DFT results

Tl₂Ni(H₂P₂O₇)₂·2H₂O [P-1] | r2SCAN+U+rVV10 | effective DOS Nv (T = 300 K) 1.1e+20 cm^-3 | energy separation to the next valence band of the same spin 0.13 eV | energy distance to the opposite-spin VBM 0.05 eV
MgMnV4O12 [P1] | r2SCAN+U | effective DOS Nv (T = 300 K) 1.9e+20 cm^-3 | energy separation to the next valence band of the same spin 0.38 eV | energy distance to the opposite-spin VBM 1.34 eV
Cr1 O6 P2 [C2/c] | r2SCAN+U | effective DOS Nv (T = 300 K) 6.3e+20 cm^-3 | energy separation to the next valence band of the same spin 0.00 eV | energy distance to the opposite-spin VBM 0.39 eV
I6 Pu1 Sb1 [C2] | r2SCAN+rVV10 | effective DOS Nv (T = 300 K) 2.2e+21 cm^-3 | energy separation to the next valence band of the same spin 0.14 eV | energy distance to the opposite-spin VBM 0.46 eV
F5 Mo1 O1 Rb2 [I4mm] | r2SCAN+U | effective DOS Nv (T = 300 K) 1.1e+21 cm^-3 | energy separation to the next valence band of the same spin 2.35 eV | energy distance to the opposite-spin VBM 2.46 eV
Cl6 Pu1 Rb1 Sc1 [P-31c] | r2SCAN+rVV10 | effective DOS Nv (T = 300 K) 1.9e+21 cm^-3 | energy separation to the next valence band of the same spin 0.00 eV
B4 O12 Sc3 Yb1 [P-1] | DFT (r2SCAN) | effective DOS Nv (T = 300 K) 7.6e+19 cm^-3 | energy separation to the next valence band of the same spin 0.12 eV | energy distance to the opposite-spin VBM 0.30 eV
Br6 Rb1 Tl2 V1 [R-3] | r2SCAN+U+rVV10 | effective DOS Nv (T = 300 K) 3.4e+20 cm^-3 | energy separation to the next valence band of the same spin 0.01 eV | energy distance to the opposite-spin VBM 0.21 eV
Cu1 Gd2 O12 Se4 [P2₁/c] | DFT (r2SCAN) | effective DOS Nv (T = 300 K) 1.6e+20 cm^-3 | energy separation to the next valence band of the same spin 0.06 eV | energy distance to the opposite-spin VBM 0.52 eV
LiPuF6 [R-3] | DFT (r2SCAN) | effective DOS Nv (T = 300 K) 3.6e+21 cm^-3 | energy separation to the next valence band of the same spin 0.00 eV | energy distance to the opposite-spin VBM 1.27 eV
Co3 Cr3 Mn2 O16 [Cm] | r2SCAN+U | effective DOS Nv (T = 300 K) 8.7e+19 cm^-3 | energy separation to the next valence band of the same spin 0.22 eV | energy distance to the opposite-spin VBM 0.62 eV
Am1 Ni4 O8 [C2/m] | r2SCAN+U | effective DOS Nv (T = 300 K) 5.3e+19 cm^-3 | energy separation to the next valence band of the same spin 0.08 eV | energy distance to the opposite-spin VBM 1.15 eV
Br7 Cs3 V1 [P4/mbm] | r2SCAN+U+rVV10 | effective DOS Nv (T = 300 K) 8.9e+20 cm^-3 | energy separation to the next valence band of the same spin 0.00 eV | energy distance to the opposite-spin VBM 0.02 eV
Ca2 F6 Ni1 [P4₂/mnm] | r2SCAN+U | effective DOS Nv (T = 300 K) 1.7e+21 cm^-3 | energy separation to the next valence band of the same spin 0.00 eV | energy distance to the opposite-spin VBM 0.25 eV
Mn1 Ni1 O6 Y2 [P2₁/c] | r2SCAN+U | effective DOS Nv (T = 300 K) 6e+19 cm^-3 | energy separation to the next valence band of the same spin 0.00 eV | energy distance to the opposite-spin VBM 0.42 eV
La3GdN4 [P1] | DFT (r2SCAN) | effective DOS Nv (T = 300 K) 2.5e+19 cm^-3 | energy separation to the next valence band of the same spin 0.03 eV | energy distance to the opposite-spin VBM 0.02 eV
Mg2MnMoO6 [P1] | r2SCAN+U | effective DOS Nv (T = 300 K) 5.3e+19 cm^-3 | energy separation to the next valence band of the same spin 0.81 eV | energy distance to the opposite-spin VBM 2.00 eV
C₁₀H₁₄CrN₂NaO₈ [C2/c] | r2SCAN+rVV10 | effective DOS Nv (T = 300 K) 1.4e+21 cm^-3 | energy separation to the next valence band of the same spin 0.00 eV | energy distance to the opposite-spin VBM 0.92 eV
Pm6TcO12 [R-3] | DFT (r2SCAN) | effective DOS Nv (T = 300 K) 1.1e+21 cm^-3 | energy separation to the next valence band of the same spin 0.94 eV | energy distance to the opposite-spin VBM 1.02 eV
F3 Mn1 [C2/c] | r2SCAN+U | effective DOS Nv (T = 300 K) 1.6e+20 cm^-3 | energy separation to the next valence band of the same spin 0.89 eV | energy distance to the opposite-spin VBM 2.56 eV
Br6 Ce1 Sr1 [C2/c] | r2SCAN+rVV10 | effective DOS Nv (T = 300 K) 4e+20 cm^-3 | E(VB) − E(VB−1) 0.01 eV
Mo1 O4 Ta1 [I4₁md] | r2SCAN+U | effective DOS Nv (T = 300 K) 2.2e+20 cm^-3 | energy separation to the next valence band of the same spin 0.00 eV | energy distance to the opposite-spin VBM 0.47 eV
Co1 Cu2 Mn3 O24 P6 [P1] | r2SCAN+U | effective DOS Nv (T = 300 K) 1.8e+20 cm^-3 | energy separation to the next valence band of the same spin 0.21 eV | energy distance to the opposite-spin VBM 0.69 eV
O4 Ti1 V1 [I4₁md] | r2SCAN+U | effective DOS Nv (T = 300 K) 3.3e+20 cm^-3 | energy separation to the next valence band of the same spin 0.00 eV | energy distance to the opposite-spin VBM 0.70 eV
Cr3 Mg1 O24 S6 [P1] | r2SCAN+U | effective DOS Nv (T = 300 K) 1.8e+20 cm^-3 | energy separation to the next valence band of the same spin 0.05 eV | energy distance to the opposite-spin VBM 0.53 eV
Cl6 Cs1 Mn1 Pb1 [P1] | r2SCAN+U+rVV10 | effective DOS Nv (T = 300 K) 2.5e+20 cm^-3 | energy separation to the next valence band of the same spin 0.39 eV | energy distance to the opposite-spin VBM 0.50 eV
Hg1 P1 [R-3m] | r2SCAN+rVV10 | effective DOS Nv (T = 300 K) 2.7e+19 cm^-3 | E(VB) − E(VB−1) 0.61 eV
Cu1 Eu1 S2 Sc1 Se1 [Cmcm] | DFT (r2SCAN) | effective DOS Nv (T = 300 K) 1.2e+21 cm^-3 | energy separation to the next valence band of the same spin 0.00 eV | energy distance to the opposite-spin VBM 0.94 eV
Ca1 La1 O4 [Cm] | DFT (r2SCAN) | effective DOS Nv (T = 300 K) 6.7e+19 cm^-3 | energy separation to the next valence band of the same spin 0.43 eV | energy distance to the opposite-spin VBM 0.32 eV
Mo1 O5 Y2 [Pnma] | r2SCAN+U | effective DOS Nv (T = 300 K) 1.4e+20 cm^-3 | energy separation to the next valence band of the same spin 0.00 eV | energy distance to the opposite-spin VBM 1.66 eV
F6 Li1 Mn1 Tl2 [I4/mmm] | r2SCAN+U | effective DOS Nv (T = 300 K) 1e+20 cm^-3 | energy separation to the next valence band of the same spin 0.06 eV | energy distance to the opposite-spin VBM 0.15 eV
Ba2 Np1 Se4 [Pbam] | r2SCAN+rVV10 | effective DOS Nv (T = 300 K) 9e+19 cm^-3 | energy separation to the next valence band of the same spin 0.00 eV | energy distance to the opposite-spin VBM 0.27 eV